Simulation summary

monoclinic Ga$_{5}$Pt$_{2}$Y$_{4}$ (space group P2/m)
functional: r2SCAN
Ga 4p PDOS per atom integrated over occupied states: 2.2
centre of gravity of the occupied Ga 4p states with respect to the Fermi energy: -2.51 eV

hexagonal AuZn$_{3}$ (space group P6$_{3}$/mmc)
functional: r2SCAN
Au 5d PDOS per atom integrated over occupied states: 9.7
centre of gravity of the occupied Au 5d states with respect to the Fermi energy: -5.61 eV
Zn 3d PDOS per atom integrated over occupied states: 10
centre of gravity of the occupied Zn 3d states with respect to the Fermi energy: -7.71 eV

CdAmTiSbO7 (space group Imma)
functional: r2SCAN
Cd 4d PDOS per atom integrated over occupied states: 9.9
centroid of the occupied Cd 4d PDOS (E$_{VBM}$ = 0): -8.59 eV
Am 6d PDOS per atom integrated over occupied states: 1.1
centroid of the occupied Am 6d PDOS (E$_{VBM}$ = 0): -5.09 eV
Am 5f PDOS per atom integrated over occupied states: 6.3
centroid of the occupied Am 5f PDOS (E$_{VBM}$ = 0): -0.91 eV

orthorhombic SnZn$_{3}$Zr$_{2}$ (space group Fmmm)
functional: r2SCAN
Sn 5p PDOS per atom integrated over occupied states: 3.5
centre of gravity of the occupied Sn 5p states with respect to the Fermi energy: -3.40 eV

trigonal BaIO$_{6}$Sc (space group P312)
functional: r2SCAN
Ba 5p PDOS per atom integrated over occupied states: 5.9
centroid of the occupied Ba 5p PDOS (E$_{VBM}$ = 0): -9.83 eV
Sc 3d PDOS per atom integrated over occupied states: 1.2
centroid of the occupied Sc 3d PDOS (E$_{VBM}$ = 0): -2.17 eV
I 5p PDOS per atom integrated over occupied states: 1.4
centroid of the occupied I 5p PDOS (E$_{VBM}$ = 0): -5.51 eV

tetragonal AgPt$_{2}$Y (space group I4/mmm)
functional: r2SCAN
Y 4d PDOS per atom integrated over occupied states: 2.1
centre of gravity of the occupied Y 4d states with respect to the Fermi energy: -3.17 eV
Pt 5d PDOS per atom integrated over occupied states: 9.1
centre of gravity of the occupied Pt 5d states with respect to the Fermi energy: -2.86 eV
Ag 4d PDOS per atom integrated over occupied states: 9.8
centre of gravity of the occupied Ag 4d states with respect to the Fermi energy: -4.99 eV

TiBi (space group P4/nmm)
functional: r²SCAN+rVV10
Ti 3d PDOS per atom integrated over occupied states: 2.9
centre of gravity of the occupied Ti 3d states with respect to the Fermi energy: -1.03 eV
Bi 6s PDOS per atom integrated over occupied states: 1.8
centre of gravity of the occupied Bi 6s states with respect to the Fermi energy: -10.74 eV
Bi 6p PDOS per atom integrated over occupied states: 3.4
centre of gravity of the occupied Bi 6p states with respect to the Fermi energy: -2.49 eV

C7H6ClNO4S (space group P-1)
functional: r²SCAN+rVV10
C 2p PDOS per atom integrated over occupied states: 2.9
centroid of the occupied C 2p PDOS (E$_{VBM}$ = 0): -4.45 eV
H 1s PDOS per atom integrated over occupied states: 0.7
centroid of the occupied H 1s PDOS (E$_{VBM}$ = 0): -5.14 eV
O 2p PDOS per atom integrated over occupied states: 4.6
centroid of the occupied O 2p PDOS (E$_{VBM}$ = 0): -2.75 eV

orthorhombic MgCl$_{2}$·H$_{2}$O (space group Pnma)
functional: r²SCAN+rVV10
O 2p PDOS per atom integrated over occupied states: 5.1
centroid of the occupied O 2p PDOS (E$_{VBM}$ = 0): -3.69 eV
H 1s PDOS per atom integrated over occupied states: 0.3
centroid of the occupied H 1s PDOS (E$_{VBM}$ = 0): -6.58 eV
Cl 3p PDOS per atom integrated over occupied states: 5.7
centroid of the occupied Cl 3p PDOS (E$_{VBM}$ = 0): -1.09 eV

monoclinic Bi$_{2}$O$_{6}$PtZn (space group P2$_{1}$/c)
functional: r2SCAN
Bi 6s PDOS per atom integrated over occupied states: 1.8
centroid of the occupied Bi 6s PDOS (E$_{VBM}$ = 0): -8.86 eV
Bi 6p PDOS per atom integrated over occupied states: 1.3
centroid of the occupied Bi 6p PDOS (E$_{VBM}$ = 0): -4.17 eV
Zn 3d PDOS per atom integrated over occupied states: 9.9
centroid of the occupied Zn 3d PDOS (E$_{VBM}$ = 0): -5.59 eV

monoclinic AlMg$_{2}$Pd$_{2}$ (space group C2/c)
functional: r2SCAN
Pd 4d PDOS per atom integrated over occupied states: 9.5
centre of gravity of the occupied Pd 4d states with respect to the Fermi energy: -3.53 eV
Al 3p PDOS per atom integrated over occupied states: 2.7
centre of gravity of the occupied Al 3p states with respect to the Fermi energy: -3.12 eV

triclinic Fe$_{15}$O$_{16}$ (space group P1)
functional: r²SCAN+U
Fe 3d PDOS per atom integrated over occupied states: 6.1
centroid of the occupied Fe 3d PDOS (E$_{VBM}$ = 0): -4.10 eV
O 2p PDOS per atom integrated over occupied states: 5.2
centroid of the occupied O 2p PDOS (E$_{VBM}$ = 0): -4.42 eV

monoclinic Ag$_{2}$BaF$_{8}$Si (space group P2/m)
functional: r2SCAN
F 2p PDOS per atom integrated over occupied states: 5.7
centroid of the occupied F 2p PDOS (E$_{VBM}$ = 0): -4.25 eV

orthorhombic Bi$_{2}$Ti$_{2}$O$_{7}$ (bismuth pyrotitanate) (space group Ima2)
functional: r2SCAN
O 2p PDOS per atom integrated over occupied states: 4.9
centroid of the occupied O 2p PDOS (E$_{VBM}$ = 0): -2.56 eV

monoclinic C$_{16}$H$_{14}$N$_{3}$O$_{4}$Re (space group P2$_{1}$)
functional: r²SCAN+rVV10
C 2p PDOS per atom integrated over occupied states: 2.6
centroid of the occupied C 2p PDOS (E$_{VBM}$ = 0): -5.86 eV
O 2p PDOS per atom integrated over occupied states: 4.5
centroid of the occupied O 2p PDOS (E$_{VBM}$ = 0): -5.73 eV

tetragonal Ga$_{2}$NTi$_{6}$ (space group P4/mmm)
functional: r2SCAN
N 2p PDOS per atom integrated over occupied states: 4.2
centre of gravity of the occupied N 2p states with respect to the Fermi energy: -5.59 eV

tetragonal AgAl$_{4}$Au$_{3}$Sr$_{2}$ (space group P-4m2)
functional: r2SCAN
Ag 4d PDOS per atom integrated over occupied states: 9.8
centre of gravity of the occupied Ag 4d states with respect to the Fermi energy: -5.50 eV
Au 5d PDOS per atom integrated over occupied states: 9.6
centre of gravity of the occupied Au 5d states with respect to the Fermi energy: -5.32 eV
Al 3p PDOS per atom integrated over occupied states: 2.5
centre of gravity of the occupied Al 3p states with respect to the Fermi energy: -2.80 eV

orthorhombic PtTa$_{2}$V (space group Ama2)
functional: r2SCAN
Ta 5d PDOS per atom integrated over occupied states: 4.1
centre of gravity of the occupied Ta 5d states with respect to the Fermi energy: -2.67 eV
V 3d PDOS per atom integrated over occupied states: 3.9
centre of gravity of the occupied V 3d states with respect to the Fermi energy: -1.69 eV
Pt 5d PDOS per atom integrated over occupied states: 8.7
centre of gravity of the occupied Pt 5d states with respect to the Fermi energy: -4.74 eV

Sr2MgGa4Ge3 (space group P-4m2)
functional: r2SCAN
Ga 4s PDOS per atom integrated over occupied states: 1.3
centre of gravity of the occupied Ga 4s states with respect to the Fermi energy: -6.24 eV
Ga 4p PDOS per atom integrated over occupied states: 2.3
centre of gravity of the occupied Ga 4p states with respect to the Fermi energy: -3.56 eV
Ge 4s PDOS per atom integrated over occupied states: 1.4
centre of gravity of the occupied Ge 4s states with respect to the Fermi energy: -8.61 eV

monoclinic Ag$_{4}$Au$_{3}$Pd$_{2}$ (space group C2/m)
functional: r2SCAN
Pd 4d PDOS per atom integrated over occupied states: 9.5
centre of gravity of the occupied Pd 4d states with respect to the Fermi energy: -2.16 eV
Ag 4d PDOS per atom integrated over occupied states: 9.9
centre of gravity of the occupied Ag 4d states with respect to the Fermi energy: -4.54 eV
Au 5d PDOS per atom integrated over occupied states: 9.8
centre of gravity of the occupied Au 5d states with respect to the Fermi energy: -4.25 eV

rhombohedral F$_{6}$GaLa (space group R-3m)
functional: r2SCAN
La 5d PDOS per atom integrated over occupied states: 0.8
centroid of the occupied La 5d PDOS (E$_{VBM}$ = 0): -2.69 eV
La 4f PDOS per atom integrated over occupied states: 0.1
centroid of the occupied La 4f PDOS (E$_{VBM}$ = 0): -2.00 eV
Ga 4s PDOS per atom integrated over occupied states: 0.4
centroid of the occupied Ga 4s PDOS (E$_{VBM}$ = 0): -5.35 eV

tetragonal Sc$_{5}$Te$_{4}$ (space group I4/m)
functional: r²SCAN+rVV10
Sc 3d PDOS per atom integrated over occupied states: 2.0
centre of gravity of the occupied Sc 3d states with respect to the Fermi energy: -1.99 eV
Te 5s PDOS per atom integrated over occupied states: 1.7
centre of gravity of the occupied Te 5s states with respect to the Fermi energy: -12.36 eV
Te 5p PDOS per atom integrated over occupied states: 4.6
centre of gravity of the occupied Te 5p states with respect to the Fermi energy: -4.00 eV

C4H2CdN2O2 (space group C2/c)
functional: r²SCAN+rVV10
Cd 4d PDOS per atom integrated over occupied states: 10
centroid of the occupied Cd 4d PDOS (E$_{VBM}$ = 0): -7.31 eV
C 2p PDOS per atom integrated over occupied states: 2.3
centroid of the occupied C 2p PDOS (E$_{VBM}$ = 0): -5.68 eV
O 2p PDOS per atom integrated over occupied states: 4.8
centroid of the occupied O 2p PDOS (E$_{VBM}$ = 0): -3.81 eV

tetragonal CaCs$_{2}$P$_{2}$Yb (space group P-4m2)
functional: r²SCAN+rVV10
Cs 5p PDOS per atom integrated over occupied states: 5.9
centre of gravity of the occupied Cs 5p states with respect to the Fermi energy: -11.00 eV
Yb 5d PDOS per atom integrated over occupied states: 1.7
centre of gravity of the occupied Yb 4f states with respect to the Fermi energy: -0.06 eV
P 3p PDOS per atom integrated over occupied states: 4.5